Computed values

* InMg2NaSe4 (space group C2, no. 5): DFT-PBEsol unit cell volume 448.6 Å³, number of formula units Z 2
* FePt2Ni (space group P4/mmm): DFT-PBEsol unit-cell volume 52.41 Å³, number of atoms in the cell 4
* Ag6Ba2K (space group P6/mmm, no. 191): DFT-r2SCAN volume of the unit cell (9 atoms) 266.1 Å³
* MoAl2 (space group P4/mmm, no. 123): PET-OMAD-S (machine-learned potential) unit cell volume (3 atoms) 56.08 Å³
* PdAg (space group Fddd): DFT-PBEsol conventional cell volume (Z = 8) 248.2 Å³
* NaGaSi2O6 (space group Pbca): DFT-r2SCAN conventional cell volume 834.4 Å³, number of formula units Z 8
* NaAs3O4Br2 (space group Amm2, no. 38): PBEsol+D3(BJ) unit cell volume 299.3 Å³, number of formula units Z 2
* HfAlN2 (space group P4/mmm, no. 123): DFT-r2SCAN unit cell volume 41.80 Å³, number of atoms in the cell 4